Crystal & Space group & Case & Theory & Remark & Transition level below conduction band (+1/0) [eV] & Transition level above valence band (0/-1) [eV] & Transition level below conduction band (0/-1) [eV] \\
\hline
orthorhombic MgSeO$_4$ & Pnma & Li$_{\mathrm{Mg}}$ center & DD-RSH-CAM & further charges may be stable & 6.46 & 2.92 & 5.52 \\
melilite-type Ba$_2$MgGe$_2$O$_7$ & - & Al$_{\mathrm{Ge}}$ center & r²SCAN with HSE06 band edges & - & 4.80 & 1.54 & 3.98 \\